HSE06 with spin–orbit coupling predicts that the interface of GaN with InAlN (In fraction 0.375) on a (10−10) ZnO substrate has a calculated Eg(first layer) of 3.05 eV and a calculated Eg(second layer) of 2.91 eV.